We ran r2SCAN+SOC on Ag8In3Sn (space group Imm2, orthorhombic) (remark: doubtful: it includes the strain energy of another functional's geometry) and found that its enthalpy of mixing ΔH_mix from the Cmcm end members Ag2In and Ag2Sn is -3.111 meV/atom.